Calculated properties

orthorhombic Ru5Al6 [No. 71]; GGA-PBEsol; energy of formation: -0.5 eV/atom
Ti5Rh3 [P4/mmm]; r²SCAN; energy of formation: -0.7 eV/atom
cubic VRuRhZn [No. 216]; r²SCAN; energy of formation: -0.5 eV/atom
orthorhombic La2GaAl [No. 38]; r²SCAN; energy of formation: -0.6 eV/atom
zircon-type LuVO4 [I41/amd]; HSE06+D3; energy of formation: -3.1 eV/atom
tetragonal LaNiRuAl2 [No. 129]; r²SCAN; energy of formation: -0.5 eV/atom
Mg2BeP2 [P63/mmc]; HSE06; energy of formation: -0.6 eV/atom
tetragonal NbRu2Zn [No. 123]; r²SCAN; energy of formation: -0.3 eV/atom
monoclinic Sn6SSeTe4 [No. 8]; r²SCAN; energy of formation: -0.3 eV/atom
hexagonal SrCdOTe [No. 186]; HSE06; energy of formation: -1.6 eV/atom
orthorhombic BaZnOTe [No. 63]; GGA-PBEsol; energy of formation: -1.6 eV/atom
hexagonal CaYPt4Sn2 [No. 187]; r²SCAN; energy of formation: -1.0 eV/atom
cubic Fr3CoH6 [No. 225]; r²SCAN; energy of formation: -0.2 eV/atom
tetragonal Cd2NiF6 [No. 136]; r2SCAN+U; energy of formation: -2.4 eV/atom
monoclinic Mg2RhAu6 [No. 12]; r²SCAN; energy of formation: -0.3 eV/atom
rhombohedral HfTaCP [No. 160]; r²SCAN; energy of formation: -1.0 eV/atom